{"formula": "Bi2(SO4)(TeO3)2", "sg": "C2/c", "case": "F on O's site, site 8f at 0.2 0.27 0.62", "xc": "r2SCAN with HSE06 band edges", "remark": "further charges may be stable", "no-phonon line energy for hole trapping by the defect in charge state -1 [eV]": 2.94, "relaxation energy for hole capture in charge state -1 [eV]": 1.26, "⟨ħω⟩ (h⁺ capture, initial q = -1) [meV]": 44, "classical hole capture barrier from the configuration coordinate diagram (initial charge -1) [eV]": 0.56, "vertical emission energy for radiative hole capture by the -1 state [eV]": 1.68, "spectral width of the emission at T = 300 K (h⁺ capture, initial q = -1) [eV]": 0.66}
{"formula": "Y4Si2O7S3", "sg": "I41/amd", "case": "S vacancy, site 4a at 0 0.75 0.12", "xc": "r2SCAN with HSE06 band edges", "remark": "further charges may be stable", "no-phonon line energy for hole trapping by the defect in charge state +1 [eV]": 2.80, "relaxation energy for hole capture in charge state +1 [eV]": 0.88, "⟨ħω⟩ (h⁺ capture, initial q = +1) [meV]": 46, "lower bound on the Huang–Rhys factor S for hole capture in charge state +1": 19.0, "classical hole capture barrier from the configuration coordinate diagram (initial charge +1) [eV]": 1.04, "vertical emission energy for radiative hole capture by the +1 state [eV]": 1.91}
{"formula": "monoclinic GaAl₂InBAs₅", "sg": "Cm", "case": "+3% biaxial strain in the (001) plane", "xc": "DFT (PBEsol)", "cell volume per atom [Å3/atom]": 22.3}
{"formula": "orthorhombic ZnTeO₃", "sg": "Pbca", "case": "at 300 K", "xc": "DFT (r2SCAN)", "phonon thermal conductivity [W/mK]": 1.7, "lattice thermal conductivity κ_pure of isotopically pure material [W/mK]": 1.7, "κ_ph with boundary scattering for 100 nm grains [W/mK]": 1.4, "phonon thermal diffusivity [mm²/s]": 0.74, "constant-volume heat capacity [MJ/(m³ K)]": 2.28, "anharmonic linewidth/frequency (heat-capacity-weighted, %)": 3.9}
{"formula": "K5Y2Si4O13F", "sg": "P21/m", "case": "Cl on O's site, site 2e at 0.72 0.25 0.49, in the growth that favours it most", "xc": "r2SCAN with HSE06 band edges", "formation energy at the VBM for charge state +1 [eV]": -1.52, "formation energy at the VBM for charge state 0 [eV]": 3.56, "formation energy at the VBM for charge state -1 [eV]": 7.92}
{"formula": "hexagonal Al₂Pd₃La", "sg": "P6/mmm", "xc": "DFT (r2SCAN)", "volume-normalised absorption cross-section of a small spherical particle in water over 400–700 nm [μm²/μm³]": 25, "volume-normalised absorption cross-section of a small spherical particle in water over 700–1350 nm [μm²/μm³]": 5.4}
{"formula": "Mo3Ru4Al", "sg": "Cmmm", "xc": "DFT (PBEsol)", "lowest zone-center optical phonon frequency (negative if imaginary) [cm⁻¹]": 132.1, "λ_ep": 0.511, "mean free path of electrons at 300 K [nm]": 5.917}
{"formula": "monoclinic Zn₂Cu₄Y₃", "sg": "C2/m", "xc": "DFT (r2SCAN)", "occupation n_4d per Y atom": 2.3, "Y 4d-band center vs. E_F (occupied states) [eV]": -2.18, "occupation n_3d per Cu atom": 9.7, "Cu 3d-band center vs. E_F (occupied states) [eV]": -3.21, "occupation n_3d per Zn atom": 9.9, "Zn 3d-band center vs. E_F (occupied states) [eV]": -7.40}
{"formula": "orthorhombic Ba₂SbTeSe₅(001) slab", "sg": "Cmc2₁", "case": "terminated by half a layer of Se over Se and Sb and, on the other side, terminated by half a layer of Se over Te", "xc": "r2SCAN+rVV10", "averaged surface energy E_surf [J/m²]": 0.44, "average isotropic surface stress (positive = tensile) [N/m]": 0.5}
{"formula": "ZrHfO₄", "sg": "Pc", "case": "C_O-Al_Hf complex, an ordered alloy", "xc": "DFT (r2SCAN)", "pairing energy (isolated defects minus complex) for (Al_Hf–C_O)⁰ formed from Al_Hf⁻ + C_O⁺ [eV]": 1.27, "pairing energy (isolated defects minus complex) for (Al_Hf–C_O)³⁻ formed from Al_Hf⁻ + C_O²⁻ [eV]": -0.31}
{"formula": "orthorhombic AlAuYb", "sg": "Pnma", "xc": "DFT (r2SCAN)", "volume-normalised absorption cross-section of a small spherical particle in water over 400–700 nm [μm²/μm³]": 20, "volume-normalised absorption cross-section of a small spherical particle in water over 700–1350 nm [μm²/μm³]": 5.2}
{"formula": "orthorhombic NiLaGe₂", "sg": "Cmmm", "xc": "DFT (r2SCAN)", "La 5d projected DOS at the Fermi level (states/eV per La atom)": 0.44, "La 4f projected DOS at the Fermi level (states/eV per La atom)": 0.078, "Ni 3d projected DOS at the Fermi level (states/eV per Ni atom)": 0.66, "Ge 4s projected DOS at the Fermi level (states/eV per Ge atom)": 0.047, "Ge 4p projected DOS at the Fermi level (states/eV per Ge atom)": 0.25}
{"formula": "orthorhombic Cs₂P₂S₆", "sg": "Immm", "case": "at 300 K", "xc": "r2SCAN+rVV10", "κ_L along a [W/mK]": 1.1, "κ_lat (b axis) [W/mK]": 0.52, "c-axis lattice thermal conductivity [W/mK]": 0.75}
{"formula": "rhombohedral WNb₂HfC₄", "sg": "R3m", "xc": "DFT (r2SCAN)", "near-Fermi-level density of states (DOS, window half-width ≈ 0.2 eV) [states/eV per atom]": 0.309, "Voigt–Reuss–Hill shear modulus [GPa]": 214.6, "E_VRH [GPa]": 523.7, "c11 [GPa]": 587.2, "c12 [GPa]": 156.0, "c13 [GPa]": 191.3}
{"formula": "monoclinic HgCu₂K₂Cl₆", "sg": "C2/m", "xc": "r2SCAN+rVV10", "cell volume per atom [Å3/atom]": 25.6}
{"formula": "Sr2Ir3PdSn4", "sg": "P-4m2", "xc": "DFT (r2SCAN)", "R(450 nm) [%]": 45, "R(550 nm) [%]": 55, "R(633 nm) [%]": 59, "R(650 nm) [%]": 60}
{"formula": "Ti4Ta2In", "sg": "C2/m", "xc": "DFT (r2SCAN)", "magnetic polarization J [T]": 0.44, "spin polarization at E_F [%]": -8}
{"formula": "cubic AlLu", "sg": "Pm3̄m", "xc": "DFT (r2SCAN)", "computed E_gap [eV]": 0.00}
{"formula": "cubic Mg₂SiO₄", "sg": "Fd3̄m", "case": "Naᵢ center", "xc": "the study of a defect (r2SCAN, against HSE06's band edges, with one trapped carrier's self-interaction removed)", "defect formation energy (DFE) with E_F at the center of the band gap, under defect-favoring growth conditions [eV]": 5.35, "formation energy of interstitial Na at mid-gap, referenced to elemental Na [eV]": 4.02}
{"formula": "monoclinic AgTl₃Te₂", "sg": "P2₁/c", "xc": "r2SCAN+rVV10", "shortest Ag–Te distance [Å]": 2.83, "shortest Tl–Te distance [Å]": 3.26, "shortest Tl–Ag distance [Å]": 3.27}
{"formula": "KIn2PuI6", "sg": "R3", "xc": "r2SCAN+U", "computed E_gap [eV]": 1.07}
{"formula": "Cs2Sr2NpO6", "sg": "C2/m", "xc": "r2SCAN shifted to the HSE06 gap", "n_∞": 1.78, "ε_inf": 3.16, "refractive index at a wavelength of 589 nm": 1.81, "double refraction at long wavelengths": 0.060, "birefringence Δn at 589 nm": 0.064, "Abbe number V_d": 38}
{"formula": "EuMgGe", "sg": "Pnma", "xc": "DFT (r2SCAN)", "magnetic moment [μ_B/atom]": 2.33}
{"formula": "trigonal Sc₁₀Ge₆C", "sg": "P3̄1m", "xc": "DFT (r2SCAN)", "shortest Sc–C distance [Å]": 2.28, "shortest Sc–Ge distance [Å]": 2.76}